Simulation summary

compound, space group, theory, remark, magnetic moment per formula unit [μB]
orthorhombic Cs10Cu9Br6Cl14, Imm2, r2SCAN, the magnetic order is undecided, 1.00
tetragonal ZrCo4Si2, P42/mnm, r2SCAN, -, 5.83
tetragonal Ti2Cu3, I4/mmm, vdW-DF-C09, -, 0.44
P2TeO7, Cc, r2SCAN, -, 0.00
hexagonal LaOs3Pb2, P6/mmm, r2SCAN, doubtful; another spin order may be lower, 2.10
triclinic Sc2Se5O13, P-1, r2SCAN, -, 0.00
rhombohedral Mo16S31, R3m, r2SCAN+rVV10, -, 0.00
tetragonal CsRb2IrO4, I-4m2, vdW-DF2, another spin order may be lower, 2.0
cubic Ba2FeNbO6, Fm-3m, HSE06, not the ground state, 5.0
rhombohedral Ba3Sb2O8, R-3m, HSE06, -, 0.00
monoclinic Rb2AuF4, C2/c, r2SCAN, -, 1.00
hexagonal MnFe6P4, P-6m2, r2SCAN, -, 13.12
tetragonal Ta3WC3, P4/nmm, r2SCAN, -, 0.00
monoclinic YNbO4, -, r2SCAN, -, 0.00
monoclinic LiVOF2, C2/c, PBE+U, -, 0.00
double perovskite LiSm2IrO6, -, r2SCAN, 4f moments left out, 0.00
tetragonal YAlAs2, I4/mcm, r2SCAN+rVV10, -, 0.00
monoclinic MgZn2(AsO4)2, P21/c, HSE06, -, 0.00
monoclinic ZnUZr22O24N16, Pm, r2SCANh, -, 0.00
Cs2MgMnF6, P-6m2, r2SCAN+U, -, 0.00
cubic VF2, Pa-3, r2SCAN+U, the magnetic order is undecided, 3.0
orthorhombic CrOsB8, P21212, PBE, -, 0.00
triclinic Sr5Cu6O14, P-1, r2SCAN+U, -, 0.00
Mo3ReS8, P-6m2, WC, -, 0.00
rhombohedral CaY3Sc4Te8, R-3m, r2SCAN, -, 0.00
cubic FeCoRhGe, F-43m, r2SCAN, -, 5.7
cubic Ba2GdSbO6, Fm-3m, PBE0, other calculations of this phase find no net moment, 7.0
hexagonal NdRh6Sb4, P-6m2, r2SCAN+rVV10, 4f moments left out, 0.00
tetragonal Mn8Co10NiPd, I4/mmm, mBEEF, another spin order may be lower, 37.41
hexagonal CaMg2GaN3, P63mc, r2SCAN, -, 0.00
tetragonal VRu5Co4, P4/mmm, revPBE, another spin order may be lower, 7.26
monoclinic RuP4H4, C2/m, r2SCAN, -, 0.00